Calculated properties

According to r²SCAN+U, the (0001) face of rhombohedral NiPdO$_3$ [R-3] (Ni termination above 3 O) has a direction-averaged surface stress (tensile positive) of -0.7 N/m.

According to r²SCAN+U, the (100) face of orthorhombic Ca$_2$MoO$_4$ [Pbca] (O termination above O and Ca$_2$Mo) has a direction-averaged surface stress (tensile positive) of 0.0 N/m.

At the r²SCAN+rVV10 level, the BaCaGeS₄(101̄) surface [P2₁/m] (outermost layer Ca, subsurface 3 S) shows a direction-averaged surface stress (tensile positive) of 0.2 N/m.

At the DFT-r2SCAN level, the (210) face of orthorhombic NbIrGe [Pnma] (Ge termination above Nb) shows a direction-averaged surface stress (tensile positive) of 2.4 N/m.